- TaFeNi2 (P4/mmm): PET-OMat-S (machine-learned potential) unit cell volume 49.20 Å³, number of atoms in the cell 4
- As1 N1 Sc2 (Cm): PET-OMAD-S (machine-learned potential) unit cell volume (Z = 6) 454.2 Å³
- MgNi8 (I4/mmm): DFT-r2SCAN conventional cell volume 198.9 Å³, number of formula units Z 2
- Cd2 Pt3 Si1 (R-3m): DFT-r2SCAN unit cell volume (hexagonal axes, Z = 3) 299.6 Å³
- Al1 C1 Lu1 O1 (R-3m): DFT-PBEsol conventional cell volume (hexagonal axes, Z = 6) 301.7 Å³
- RuMo (P3m1): MACE-MPA-0 (machine-learned potential) unit cell volume 89.14 Å³, number of formula units Z 3
- Li1 N3 Ti1 V1 (Imm2): DFT-PBEsol cell volume V 102.7 Å³, number of formula units Z 2, volume per atom 8.560 Å³
- As2 Ca2 Sr1 (P-3m1): PET-OMat-S+D3(BJ) (machine-learned potential) cell volume 148.1 Å³, number of formula units Z 1
- Hf1 Ru2 Zr1 (P4/mmm): TM conventional cell volume 67.60 Å³, number of atoms in the cell 4
- MnOF₂·2H₂O (C2/m): r²SCAN+rVV10 cell volume V 162.0 Å³, number of atoms in the cell 20, volume per atom 8.100 Å³
- In1 S1 Si1 Te2 (C2): BEEF-vdW unit cell volume (Z = 4) 617.3 Å³
- VSe (P63/mmc): DFT-r2SCAN (remark: not the ground state) volume of the unit cell (Z = 2) 77.08 Å³
- Ta1 W1 (P-1): DFT-r2SCAN volume of the conventional unit cell 269.1 Å³, number of atoms in the cell 16, volume per atom 16.82 Å³
- TiCoPtGa (I-4m2): TM unit cell volume (8 atoms) 107.5 Å³
- cubic perovskite LaScO₃ (Pm-3m): DFT-r2SCAN volume of the unit cell 66.35 Å³, number of atoms in the cell 5
- Cl6 Cs1 In1 Zn1 (P312): PBEsol+D3 unit cell volume 273.5 Å³, number of formula units Z 1